rVV10 gives LuHBr$_2$ in P6$_3$/mmc, #194 an enthalpy of formation of -1.65 eV atom⁻¹.
r2SCAN+U predicts that Cu$_2$Ni$_5$O$_8$ in I4/m, #87 has an enthalpy of formation of -1.02 eV atom⁻¹.
optB86b-vdW gives wurtzite magnesium telluride an enthalpy of formation of -0.87 eV atom⁻¹. Measurements on it find a formation enthalpy of -209.2 kJ/mol, or -1.084 eV/atom (wurtzite, 298 K).
PBEsol predicts that AlWO4 in Pmn21 has an enthalpy of formation of -2.43 eV atom⁻¹.
r²SCAN gives BeP$_2$S$_6$ in I$\bar{4}$2d, #122 an enthalpy of formation of -0.43 eV atom⁻¹.
r²SCAN gives SrCaTi$_2$O$_6$ in Cmcm, #63 an enthalpy of formation of -3.44 eV atom⁻¹.
rSCAN gives Pb2Sn2AsSb3 in C2/m (remark: doubtful: it includes the strain energy of another functional's geometry) an enthalpy of formation of 0.03 eV atom⁻¹.
r²SCAN predicts that Ca$_5$ZnGa$_4$ in P4/mmm, #123 has an enthalpy of formation of -0.43 eV atom⁻¹.
r²SCAN predicts that BaLaCuO$_2$(BO$_3$) in P4bm, #100 has an enthalpy of formation of -2.73 eV atom⁻¹.
r2SCAN+U+rVV10 gives Ni3Mo5Cl24 in P-31m an enthalpy of formation of -1.06 eV atom⁻¹.
MACE-MPA-0 (machine-learned potential) gives Ta$_2$V$_2$Cr$_7$WMo$_4$ in I$\bar{4}$2m, #121 an enthalpy of formation of 0.04 eV atom⁻¹.
r²SCAN gives CaCu$_{10}$In in Pmmm, #47 an enthalpy of formation of -0.03 eV atom⁻¹.